DFT results

We ran DFT (r2SCAN) on Pd4Al (#87) and found that its cell volume is 146.5 Å³, its number of formula units Z is 2 and its volume per atom is 14.65 Å³.